When rhombohedral Ta2VB4C (R-3m) is calculated with r²SCAN, the density ρ is 10.68 g/cc, the atomisation energy per atom is 7.34 eV per atom and the total density of states (TDOS) at EF is 0.235 per eV per atom.

When Li3MoF6 (P-3c1) is calculated with r²SCAN+U (remark: the magnetic order is undecided), the maximum local magnetic moment is 1.77 Bohr magnetons, the magnetization is 0.00 T and the energetic preference for ferromagnetism over the lowest-lying alternative ordering is 0.0 meV per magnetic atom.

We ran r²SCAN+rVV10 on Bi2HgS4 (C2/m) and found that its sliding barrier ΔE_slide is 3.94 meV/Å² and its energy barrier for interlayer sliding at the more resistant gap if two exist is 3.94 meV/Å².

We ran r²SCAN on tetragonal Rb2PdF5 (P4/mmm) and found that its maximum local magnetic moment is 0.42 Bohr magnetons, its magnetization is 0.00 T and its energetic preference for ferromagnetism over the lowest-lying alternative ordering is -57 meV per magnetic atom.